DFT results

| Crystal | Space group | Functional | Mean specific surface energy of the Wulff polyhedron [J m⁻²] | Wulff area ratio A_{hkl}/A_total for the dominant form [%] | Elongation of the equilibrium crystal shape |
|---|---|---|---|---|---|
| Hf3InB5 | P-6m2 | DFT (r2SCAN) | 1.00 | 75 | 1 |